Calculations on C16H17NO (P21) with r2SCAN+rVV10 yield an n-type DOS effective mass of 6.5 m₀, an electron effective density of states (Nc) at 300 K of 4.2e+20 cm^-3, a ΔE to next CB of 0.00 eV, a mh* of 4.2 m₀, a DOS effective mass m*_DOS (holes) of 4.1 m₀ and an effective density of states in the valence band at 300 K of 2.1e+20 cm^-3.

With r2SCAN, we obtain for Li₄O₆RhSb (C2, no. 5) an n-type DOS effective mass of 7.1 m₀, an electron effective density of states (Nc) at 300 K of 4.7e+20 cm^-3, a ΔE to next CB of 0.15 eV, a mh* of 5.6 m₀, a DOS effective mass m*_DOS (holes) of 9.6 m₀ and an effective density of states in the valence band at 300 K of 7.5e+20 cm^-3.

With r2SCAN+rVV10, we obtain for C₁₂H₁₆N₂O₄ (P1̄, no. 2) an n-type DOS effective mass of 9.0 m₀, an electron effective density of states (Nc) at 300 K of 6.8e+20 cm^-3, a ΔE to next CB of 0.16 eV, a mh* of 6.2 m₀, a DOS effective mass m*_DOS (holes) of 6.4 m₀ and an effective density of states in the valence band at 300 K of 4.1e+20 cm^-3.

Calculations on ScHfTaO6 (P42nm) with r2SCAN yield an n-type DOS effective mass of 6.1 m₀, an electron effective density of states (Nc) at 300 K of 3.8e+20 cm^-3, a ΔE to next CB of 0.00 eV, a mh* of 2.1 m₀, a DOS effective mass m*_DOS (holes) of 2.1 m₀ and an effective density of states in the valence band at 300 K of 7.5e+19 cm^-3.

With r2SCAN+U, we obtain for O₉Sr₃Ti₂V (C2/m, no. 12) an n-type DOS effective mass of 2.0 m₀, an electron effective density of states (Nc) at 300 K of 6.9e+19 cm^-3, a gap to the next-higher conduction band in the same spin channel of 0.04 eV, a mh* of 3.2 m₀, a DOS effective mass m*_DOS (holes) of 5.0 m₀ and an effective density of states in the valence band at 300 K of 2.8e+20 cm^-3.

Calculations on BrF₂Na (P6₃/mmc, no. 194) with r2SCAN yield an n-type DOS effective mass of 0.97 m₀, an electron effective density of states (Nc) at 300 K of 2.4e+19 cm^-3, a ΔE to next CB of 0.79 eV, a mh* of 2.7 m₀, a DOS effective mass m*_DOS (holes) of 5.0 m₀ and an effective density of states in the valence band at 300 K of 2.8e+20 cm^-3.

Calculations on AuLi₃Se₂ (Ibam, no. 72) with r2SCAN yield an n-type DOS effective mass of 0.62 m₀, an electron effective density of states (Nc) at 300 K of 1.2e+19 cm^-3, a ΔE to next CB of 0.36 eV, a mh* of 0.78 m₀, a DOS effective mass m*_DOS (holes) of 1.2 m₀ and an effective density of states in the valence band at 300 K of 3.3e+19 cm^-3.

With r2SCAN, we obtain for CsTa2(P3O10)(PO4)2 (P-1) an n-type DOS effective mass of 5.0 m₀, an electron effective density of states (Nc) at 300 K of 2.8e+20 cm^-3, a ΔE to next CB of 0.02 eV, a DOS effective mass m*_DOS (holes) of 19 m₀, an effective density of states in the valence band at 300 K of 2.1e+21 cm^-3 and an energy separation ΔE to the next valence band of 0.02 eV.